{"compound": "Mo on AlGaN2(0001)", "method": "r²SCAN", "interface energy [J/m²]": 2.10}
{"compound": "orthorhombic ordered SnTe0.25S0.75", "space_group": "Pmn2_1", "method": "r2SCAN+rVV10 shifted to the HSE06 gap", "refractive index at 589 nm (along a)": 5.15, "refractive index at 589 nm (along b)": 3.35, "refractive index at 589 nm (along c)": 4.07}